CoMn [Pm-3m]
functional: HSE06
electronic DOS in a window of about ±0.4 eV centered on the Fermi energy: 0.721 states/eV per atom
DOS spin polarization near E_F: -66.49 %
maximum atom-resolved spin moment: 3.994 Bohr magnetons

SnZr₃O [Cmcm, orthorhombic]
functional: r2SCAN
shear modulus G: 54 GPa
E-modulus: 144 GPa

rhombohedral calcium uranate
functional: r2SCAN
principal EFG component V_zz at the Ca site: -1.18 ×10²¹ V/m²
(V_xx − V_yy)/V_zz at the Ca site: 0.00
abs(C_Q) for Ca: 1.17 MHz
highest Ca NQR frequency: 0.250 MHz
principal EFG component V_zz at the U site: 24.8 ×10²¹ V/m²
(V_xx − V_yy)/V_zz at the U site: 0.00

SrV3O7 [Pmmn], (101) surface, ending in O (out of VO) over 2 O, Sr, V (out of VO) and 2 O
functional: r2SCAN+U
surface energy σ: 0.74 J/m²

GaNi₂La [R3̄m, rhombohedral]
functional: r2SCAN
ρλ product along the least favorable axis: 16.2 ×10⁻¹⁶ Ω m²

Nd₂NI₃ [P1̄, triclinic]
functional: vdW-DF-cx
ρ_calc: 5.80 g/cc
energy relative to the most stable decomposition products: -47 meV atom⁻¹

RbTlFeCl4 [P-1]
functional: r2SCAN+U+rVV10 shifted to the HSE06 gap
refractive index at 589 nm for light polarized at 13° to b: 1.81
real part of the refractive index at 589 nm with the electric field 31° off the a axis: 1.83
principal refractive index at 589 nm (axis inclined 8° to c): 1.85

HgCu₂SiS₄ [Pmn2₁, orthorhombic]
functional: r2SCAN
root mean square displacement (RMSD) of Cu along the crystallographic a axis at 298 K: 0.126 Å
b-axis RMS displacement of Cu at 298 K: 0.131 Å
u_rms of Cu along c at 298 K: 0.120 Å
root mean square displacement (RMSD) of Hg along the crystallographic a axis at 298 K: 0.149 Å
b-axis RMS displacement of Hg at 298 K: 0.145 Å
u_rms of Hg along c at 298 K: 0.125 Å

γ-magnesium orthogermanate, boron substituting for germanium, site fraction 1/8
functional: HISS
remark: doubtful: the run may have ended in a false, metastable or unconverged electronic or spin state
calculated largest gap near E_F: 5.585 eV
calculated E_gap (HOMO-LUMO): 0.000 eV
experimental value: Mg2GeO4 (spinel, Fd-3m): optical gap 5.1 eV (film, spectroscopic ellipsometry)

HfGe₂F₈ [C2/m, monoclinic], n-type conduction
functional: HSE06 with spin–orbit coupling
Seebeck coefficient at 300 K and a carrier concentration of 1e+18 cm⁻³: -642 μV K⁻¹
Seebeck coefficient at 300 K and a carrier concentration of 1e+19 cm⁻³: -444 μV K⁻¹
Seebeck coefficient at 300 K and a carrier concentration of 1e+20 cm⁻³: -249 μV K⁻¹
Seebeck coefficient at 300 K and a carrier concentration of 1e+21 cm⁻³: -72 μV K⁻¹

cesium hexafluoroantimonate (CsSbF₆) [R3̄, rhombohedral], n-type conduction
functional: HSE06 with spin–orbit coupling
Seebeck coefficient at 900 K and a carrier concentration of 1e+18 cm⁻³: -609 μV K⁻¹
Seebeck coefficient at 900 K and a carrier concentration of 1e+19 cm⁻³: -412 μV K⁻¹
Seebeck coefficient at 900 K and a carrier concentration of 1e+20 cm⁻³: -221 μV K⁻¹
Seebeck coefficient at 900 K and a carrier concentration of 1e+21 cm⁻³: -69 μV K⁻¹

RaBiO2I [Cmcm]
functional: r2SCAN+rVV10
shear modulus G: 18 GPa
E-modulus: 47 GPa